r²SCAN run on Ra2OSe (space group Pmmn) finished: net moment = 0.00 μB per formula unit
r2SCAN+U run on Cr2MoO6 (space group P42/mnm) finished: net moment = 0.00 μB per formula unit
r²SCAN run on Ca6LiNi3O12 (space group R-3) finished: net moment = 0.00 μB per formula unit
r²SCAN run on LaMg2Ni9 (space group R-3m) finished: net moment = 3.19 μB per formula unit
SCAN+rVV10 run on CrN5Nb3Ru (space group Imm2) (remark: another spin order may be lower) finished: net moment = 3.24 μB per formula unit
HSEsol run on Hg2CdZnS4 (space group P2) finished: net moment = 0.00 μB per formula unit
r²SCAN run on Ca2Cu3Rh (space group R-3m) finished: net moment = 0.00 μB per formula unit
r2SCAN+rVV10 run on GeLi2SSe2 (space group Cmc2_1) finished: net moment = 0.00 μB per formula unit
PBEsol run on Cu2Cl3 (space group R-3c) (remark: another spin order may be lower) finished: net moment = 0.99 μB per formula unit
EV93 run on Al2GaMn (space group P6_3/mmc) (remark: another spin order may be lower) finished: net moment = 1.51 μB per formula unit
r²SCAN run on KO3V (space group Pbcm) finished: net moment = 0.00 μB per formula unit
r²SCAN run on BF4Hg (space group P-6m2) finished: net moment = 0.00 μB per formula unit
r²SCAN run on Ga3Li2Ni (space group P-3m1) finished: net moment = 0.00 μB per formula unit
r2SCAN+U+rVV10 run on F6MnNa2 (space group P-31m) (remark: the magnetic order is undecided) finished: net moment = 3.00 μB per formula unit
HSE06 run on CdO5Zn4 (space group I-4m2) finished: net moment = 0.00 μB per formula unit
r2SCAN+rVV10 run on As2Ga12P9Sb (space group Cm) finished: net moment = 0.00 μB per formula unit
r²SCAN run on Al2LaO6Pr (space group R32) (remark: 4f moments left out) finished: net moment = 0.00 μB per formula unit
r²SCAN run on NaMgF3 (space group Cmcm) finished: net moment = 0.00 μB per formula unit
HSE06+D3 run on Cl3Lu (space group R-3) finished: net moment = 0.00 μB per formula unit
r²SCAN run on MnNi2RhSe8 (space group C2/m) (remark: not the ground state) finished: net moment = 2.91 μB per formula unit
r2SCAN+rVV10 run on Ba3O13Sn4Sr2 (space group P4/mmm) finished: net moment = 0.00 μB per formula unit
r²SCAN run on GaMnO5Sr2 (space group Pmn2_1) finished: net moment = 0.00 μB per formula unit
r2SCAN+U run on Ba2Fe3NaO9 (space group P6_3/mmc) finished: net moment = 0.00 μB per formula unit
HSE06 run on CuI (space group P-3m1) finished: net moment = 0.00 μB per formula unit